Computed values

orthorhombic Ge1 Pd1 S1 (Pca21) / r²SCAN / heat capacity C_v at 50 K: 12.9 J/(mol K) / heat capacity C_v at 100 K: 37.8 J/(mol K) / heat capacity C_v at 200 K: 60.9 J/(mol K) / heat capacity C_v at 298 K: 67.8 J/(mol K) / heat capacity C_v at 600 K: 72.9 J/(mol K) / heat capacity C_v at 1000 K: 74.1 J/(mol K)
layered perovskite K2ZnF4 / r²SCAN / heat capacity C_v at 50 K: 41.3 J/(mol K) / heat capacity C_v at 100 K: 98.0 J/(mol K) / heat capacity C_v at 200 K: 144.2 J/(mol K) / heat capacity C_v at 298 K: 158.9 J/(mol K) / heat capacity C_v at 600 K: 170.1 J/(mol K) / heat capacity C_v at 1000 K: 172.9 J/(mol K)
orthorhombic Ge1 Na1 O4 Tb1 (Pnma) / r²SCAN / heat capacity C_v at 50 K: 23.8 J/(mol K) / heat capacity C_v at 100 K: 63.0 J/(mol K) / heat capacity C_v at 200 K: 111.3 J/(mol K) / heat capacity C_v at 298 K: 135.8 J/(mol K) / heat capacity C_v at 600 K: 161.7 J/(mol K) / heat capacity C_v at 1000 K: 170.1 J/(mol K)
orthorhombic Ge2 Li1 N3 (Cmc21) / r²SCAN / heat capacity C_v at 50 K: 7.2 J/(mol K) / heat capacity C_v at 100 K: 30.6 J/(mol K) / heat capacity C_v at 200 K: 73.2 J/(mol K) / heat capacity C_v at 298 K: 100.2 J/(mol K) / heat capacity C_v at 600 K: 133.2 J/(mol K) / heat capacity C_v at 1000 K: 143.4 J/(mol K)
monoclinic Cu1 F2 O3 W1 (P21/m) / r²SCAN / heat capacity C_v at 50 K: 25.9 J/(mol K) / heat capacity C_v at 100 K: 62.3 J/(mol K) / heat capacity C_v at 200 K: 111.3 J/(mol K) / heat capacity C_v at 298 K: 135.1 J/(mol K) / heat capacity C_v at 600 K: 161.0 J/(mol K) / heat capacity C_v at 1000 K: 169.4 J/(mol K)
BaCa(HPO4)2 (P21/c) / r²SCAN / heat capacity C_v at 50 K: 43 J/(mol K) / heat capacity C_v at 100 K: 101 J/(mol K) / heat capacity C_v at 200 K: 168 J/(mol K) / heat capacity C_v at 298 K: 211 J/(mol K) / heat capacity C_v at 600 K: 283 J/(mol K) / heat capacity C_v at 1000 K: 316 J/(mol K)
β-MnS / r²SCAN / heat capacity C_v at 50 K: 13.0 J/(mol K) / heat capacity C_v at 100 K: 26.4 J/(mol K) / heat capacity C_v at 200 K: 40.6 J/(mol K) / heat capacity C_v at 298 K: 45.2 J/(mol K) / heat capacity C_v at 600 K: 48.6 J/(mol K) / heat capacity C_v at 1000 K: 49.4 J/(mol K) [measured: MnS (α, Fm-3m): heat capacity = 11.94 cal/(mol K) (298.15 K, calorimetry)]
2H-MoSe2 (P63/mmc) / r²SCAN+rVV10 / heat capacity C_v at 50 K: 14.1 J/(mol K) / heat capacity C_v at 100 K: 39.3 J/(mol K) / heat capacity C_v at 200 K: 61.8 J/(mol K) / heat capacity C_v at 298 K: 68.4 J/(mol K) / heat capacity C_v at 600 K: 73.2 J/(mol K) / heat capacity C_v at 1000 K: 74.1 J/(mol K) [measured: heat capacity = 70.584 J/(mol K) (298.15 K)]
orthorhombic O6 S1 Sr3 (Cmc21) / r²SCAN / heat capacity C_v at 50 K: 56 J/(mol K) / heat capacity C_v at 100 K: 104 J/(mol K) / heat capacity C_v at 200 K: 157 J/(mol K) / heat capacity C_v at 298 K: 187 J/(mol K) / heat capacity C_v at 600 K: 226 J/(mol K) / heat capacity C_v at 1000 K: 240 J/(mol K)
monoclinic Ca5 Mg1 Se6 (C2/m) / r²SCAN+rVV10 / heat capacity C_v at 50 K: 88 J/(mol K) / heat capacity C_v at 100 K: 199 J/(mol K) / heat capacity C_v at 200 K: 268 J/(mol K) / heat capacity C_v at 298 K: 284 J/(mol K) / heat capacity C_v at 600 K: 295 J/(mol K) / heat capacity C_v at 1000 K: 298 J/(mol K)
Cu2SiTe2Se (Cmc21) / r²SCAN / heat capacity C_v at 50 K: 55.2 J/(mol K) / heat capacity C_v at 100 K: 100.8 J/(mol K) / heat capacity C_v at 200 K: 132.0 J/(mol K) / heat capacity C_v at 298 K: 141.0 J/(mol K) / heat capacity C_v at 600 K: 147.6 J/(mol K) / heat capacity C_v at 1000 K: 148.8 J/(mol K)
monoclinic Ca1 O6 V2 (C2/m) / r²SCAN / heat capacity C_v at 50 K: 23.4 J/(mol K) / heat capacity C_v at 100 K: 66.6 J/(mol K) / heat capacity C_v at 200 K: 129.6 J/(mol K) / heat capacity C_v at 298 K: 163.8 J/(mol K) / heat capacity C_v at 600 K: 203.4 J/(mol K) / heat capacity C_v at 1000 K: 216.0 J/(mol K) [measured: heat capacity = 166.8 J/(mol K) (single crystal, 298 K)]
orthorhombic B1 O4 Sc1 Sr1 (Pnma) / r²SCAN / heat capacity C_v at 50 K: 16.1 J/(mol K) / heat capacity C_v at 100 K: 50.4 J/(mol K) / heat capacity C_v at 200 K: 96.6 J/(mol K) / heat capacity C_v at 298 K: 121.8 J/(mol K) / heat capacity C_v at 600 K: 154.0 J/(mol K) / heat capacity C_v at 1000 K: 165.9 J/(mol K)
orthorhombic As1 H2 Li1 O4 (Pna21) / r²SCAN / heat capacity C_v at 50 K: 21.6 J/(mol K) / heat capacity C_v at 100 K: 47.2 J/(mol K) / heat capacity C_v at 200 K: 87.2 J/(mol K) / heat capacity C_v at 298 K: 113.6 J/(mol K) / heat capacity C_v at 600 K: 156.0 J/(mol K) / heat capacity C_v at 1000 K: 176.0 J/(mol K)
hexagonal La2 O2 Se1 (P63/mmc) / r²SCAN / heat capacity C_v at 50 K: 29.5 J/(mol K) / heat capacity C_v at 100 K: 66.5 J/(mol K) / heat capacity C_v at 200 K: 100.0 J/(mol K) / heat capacity C_v at 298 K: 112.0 J/(mol K) / heat capacity C_v at 600 K: 121.0 J/(mol K) / heat capacity C_v at 1000 K: 123.5 J/(mol K)
palmierite-type Ba3(PO4)2 / r²SCAN / heat capacity C_v at 50 K: 61 J/(mol K) / heat capacity C_v at 100 K: 126 J/(mol K) / heat capacity C_v at 200 K: 192 J/(mol K) / heat capacity C_v at 298 K: 231 J/(mol K) / heat capacity C_v at 600 K: 289 J/(mol K) / heat capacity C_v at 1000 K: 309 J/(mol K)
trigonal Ba1 Ir1 Mn1 O6 (P312) / r²SCAN+U / heat capacity C_v at 50 K: 33.3 J/(mol K) / heat capacity C_v at 100 K: 71.1 J/(mol K) / heat capacity C_v at 200 K: 132.3 J/(mol K) / heat capacity C_v at 298 K: 168.3 J/(mol K) / heat capacity C_v at 600 K: 207.0 J/(mol K) / heat capacity C_v at 1000 K: 217.8 J/(mol K)
monoclinic Cu2 La1 O4 (C2/c) / r²SCAN / heat capacity C_v at 50 K: 21.0 J/(mol K) / heat capacity C_v at 100 K: 58.8 J/(mol K) / heat capacity C_v at 200 K: 112.0 J/(mol K) / heat capacity C_v at 298 K: 139.3 J/(mol K) / heat capacity C_v at 600 K: 163.8 J/(mol K) / heat capacity C_v at 1000 K: 170.8 J/(mol K)
orthorhombic Al1 Na3 P2 (Ibam) / r²SCAN / heat capacity C_v at 50 K: 35.4 J/(mol K) / heat capacity C_v at 100 K: 82.2 J/(mol K) / heat capacity C_v at 200 K: 123.6 J/(mol K) / heat capacity C_v at 298 K: 136.2 J/(mol K) / heat capacity C_v at 600 K: 146.4 J/(mol K) / heat capacity C_v at 1000 K: 148.2 J/(mol K)
trigonal In1 Li1 Mo3 O8 (P3m1) / r²SCAN+U / heat capacity C_v at 50 K: 20 J/(mol K) / heat capacity C_v at 100 K: 70 J/(mol K) / heat capacity C_v at 200 K: 172 J/(mol K) / heat capacity C_v at 298 K: 231 J/(mol K) / heat capacity C_v at 600 K: 295 J/(mol K) / heat capacity C_v at 1000 K: 313 J/(mol K)
orthorhombic Sc2 Te1 (Pnma) / r²SCAN / heat capacity C_v at 50 K: 21.6 J/(mol K) / heat capacity C_v at 100 K: 48.9 J/(mol K) / heat capacity C_v at 200 K: 66.6 J/(mol K) / heat capacity C_v at 298 K: 70.8 J/(mol K) / heat capacity C_v at 600 K: 73.8 J/(mol K) / heat capacity C_v at 1000 K: 74.4 J/(mol K)
SrMn6O11 (Cmc21) / r²SCAN+U / heat capacity C_v at 50 K: 34 J/(mol K) / heat capacity C_v at 100 K: 115 J/(mol K) / heat capacity C_v at 200 K: 259 J/(mol K) / heat capacity C_v at 298 K: 340 J/(mol K) / heat capacity C_v at 600 K: 416 J/(mol K) / heat capacity C_v at 1000 K: 437 J/(mol K)
rhombohedral H4 La2 S1 (R-3m) / r²SCAN / heat capacity C_v at 50 K: 23.8 J/(mol K) / heat capacity C_v at 100 K: 51.8 J/(mol K) / heat capacity C_v at 200 K: 79.1 J/(mol K) / heat capacity C_v at 298 K: 101.5 J/(mol K) / heat capacity C_v at 600 K: 143.5 J/(mol K) / heat capacity C_v at 1000 K: 161.7 J/(mol K)
monoclinic F4 K2 Pd1 (C2/m) / r²SCAN / heat capacity C_v at 50 K: 45.5 J/(mol K) / heat capacity C_v at 100 K: 95.2 J/(mol K) / heat capacity C_v at 200 K: 137.9 J/(mol K) / heat capacity C_v at 298 K: 154.7 J/(mol K) / heat capacity C_v at 600 K: 168.7 J/(mol K) / heat capacity C_v at 1000 K: 172.2 J/(mol K)